Calculated properties

[r2SCAN] Fe6AlSi [No. 123]: density of states at the Fermi level = 0.62 per eV per atom
[r2SCAN] RbNaMgCl4 [Pnma]: r²SCAN fraction of the positive part of CTE(300 K) compensated by modes with γi < 0 = 3 %
[r²SCAN+U] ordered inverse spinel Mg2MnO4: bulk modulus B0 = 166 GPa
[r2SCAN] PdAuSn [No. 107], Cu_Au, 1-in-9 replacement: N(E) within ~0.4 eV of EF = 0.348 states/eV per atom